Computed values

Calculations on Sr8PdIn2 [C2/m, no. 12] with r²SCAN yield a unit cell volume (Z = 2) of 862.4 Å³ and a volume per atom of 39.20 Å³.
With PBE+D3(BJ), we obtain for Hg2PBr [R-3m, no. 166] a cell volume (hexagonal axes, 12 atoms) of 286.8 Å³ and a volume per atom of 23.90 Å³.
Calculations on SrCd2Sb2 [P-3m1, no. 164] with r2SCAN+rVV10 yield a volume of the unit cell of 151.1 Å³ and a number of atoms in the cell of 5.
With PBE+U, we obtain for In2Mn2O7 [Fd-3m, no. 227] a conventional cell volume of 963.6 Å³ and a number of atoms in the cell of 88.
Calculations on LuWN3 [R3c, no. 161] with HSE yield a conventional cell volume (hexagonal axes) of 362.0 Å³, a number of atoms in the cell of 30 and a volume per atom of 12.07 Å³.
Calculations on KSrCO3F [P-6m2, no. 187] with SevenNet-l3i5+D3(BJ) (machine-learned potential) yield a cell volume V of 113.9 Å³ and a number of formula units Z of 1.
With r2SCAN+D3(BJ)-ATM, we obtain for KTlO2 [P63/mmc, no. 194] a cell volume V (8 atoms) of 124.5 Å³ and a volume per atom of 15.56 Å³.
Calculations on TiNiAl6 [C2/m] with r²SCAN yield a cell volume V (Z = 2) of 236.4 Å³.
With r²SCAN, we obtain for trirutile LiFe2F6 [P42/mnm, no. 136] a unit cell volume of 196.9 Å³ and a number of formula units Z of 2.
Calculations on TaRhSi [Pnma] with GGA-PBE yield a unit cell volume of 177.0 Å³ and a number of formula units Z of 4.
With HSE06+D3(BJ), we obtain for C10H6Tl2F4N4 [C2/m, no. 12] a cell volume of 658.5 Å³ and a number of formula units Z of 2.
Calculations on TmNiGa2 [Cmcm, no. 63] with r²SCAN yield a cell volume V of 263.0 Å³, a number of formula units Z of 4 and a volume per atom of 16.44 Å³.
Calculations on francium oxide [R-3m, no. 166] with r2SCAN+rVV10 yield a cell volume (hexagonal axes, 9 atoms) of 311.1 Å³.
Calculations on thortveitite-type Mn2P2O7 [C2/m] with r²SCAN yield a conventional cell volume (Z = 2) of 252.1 Å³ and a volume per atom of 11.46 Å³.
With GGA-PBEsol, we obtain for barium copper sulfide fluoride [P4/nmm, no. 129] a cell volume (8 atoms) of 145.9 Å³.
With GGA-PBEsol, we obtain for NbCo2Al [P4/mmm] a unit cell volume (4 atoms) of 49.70 Å³ and a volume per atom of 12.43 Å³.
With r²SCAN, we obtain for NaGa2AlF6 [Fm-3m, no. 225] a volume of the conventional unit cell (40 atoms) of 531.6 Å³ and a volume per atom of 13.29 Å³.
Calculations on orthorhombic CuGeO3 [Pmma] with r²SCAN yield a conventional cell volume of 121.5 Å³ and a number of atoms in the cell of 10.
With HSE, we obtain for AlGaSeSTe [Cc, no. 9] a unit cell volume of 551.8 Å³ and a number of formula units Z of 4.
With EAM (force field), we obtain for Fe2PtNi [I4/mmm, no. 139] a conventional cell volume (8 atoms) of 94.24 Å³.
With BEEF-vdW, we obtain for Al2MoC2 [P-6m2, no. 187] a unit-cell volume (Z = 2) of 118.5 Å³.
Calculations on MgCd2S3 [Cmc21, no. 36] with r2SCANh yield a volume of the unit cell of 584.2 Å³ and a number of formula units Z of 4.
Calculations on C15 ZrFe2 [Fd-3m] with GGA-PBE yield a unit-cell volume (24 atoms) of 346.8 Å³.
With r²SCAN, we obtain for ThMn2Ge2 [I4/mmm] a conventional cell volume of 188.6 Å³, a number of atoms in the cell of 10 and a volume per atom of 18.86 Å³.
Calculations on TiNbO4 [I-4m2, no. 119] with SevenNet-0 (machine-learned potential) yield a unit-cell volume of 152.1 Å³ and a number of atoms in the cell of 12.
With r²SCAN, we obtain for MnClF [Pmn21, no. 31] a cell volume V of 100.3 Å³, a number of formula units Z of 2 and a volume per atom of 16.71 Å³.
Calculations on wadsleyite (dimagnesium silicate) [Imma, no. 74] with rigid-ion Morse (force field) yield a unit cell volume of 553.3 Å³, a number of formula units Z of 8 and a volume per atom of 9.880 Å³.
With r2SCAN+D3, we obtain for diantimony pentoxide [C2/c, no. 15] a unit cell volume of 319.5 Å³, a number of formula units Z of 4 and a volume per atom of 11.41 Å³.
Calculations on cubic zirconium oxide with HSE06+D3 yield a unit cell volume of 127.8 Å³, a number of formula units Z of 4 and a volume per atom of 10.65 Å³.
With GGA-PBE, we obtain for Ta4SiC3 [P63/mmc, no. 194] a volume of the conventional unit cell of 200.5 Å³, a number of formula units Z of 2 and a volume per atom of 12.53 Å³.
Calculations on SnSeS [Imma, no. 74] with LDA yield a unit-cell volume of 573.5 Å³, a number of atoms in the cell of 24 and a volume per atom of 23.89 Å³.
With r²SCAN, we obtain for Pd8CoCuIn6 [I4/mmm, no. 139] a unit-cell volume of 526.6 Å³ and a number of formula units Z of 2.